Calculated properties

[PBEsol] YHf₂Al₄ in No. 139: conventional cell volume (Z = 2) = 276.7 Å³